Compound & Space group & Functional & Result \\
\hline
NbPd15Zn4 & P4/mmm & r²SCAN & hull distance 54 meV per atom; cohesive energy per atom 4.05 eV/atom; electronic DOS g(EF) 0.89 per eV per atom; Sommerfeld parameter γ from the bare DOS at EF 41.8 mJ/(mol K²); theoretical density 11.03 g/cc \\
Pt2NiFe3 & C2/m, No. 12 & r²SCAN & hull distance 82 meV per atom; cohesive energy per atom 5.20 eV/atom; electronic DOS g(EF) 0.55 per eV per atom; Sommerfeld parameter γ from the bare DOS at EF 7.74 mJ/(mol K²); theoretical density 12.95 g/cc; ΔEf with SOC -0.189 eV/atom \\